Computed values

The (110) surface of Ta4Rh5In (P4/mmm) (8.1 Å film) was studied in HSE12s, where its work function equals 4.5 eV.
Within DFT (r2SCAN), monoclinic Cu2GeSe3(010) surface (Cc, #9) (CuGeSe2 termination above CuGeSe2) is found to have a work function of 5.4 eV.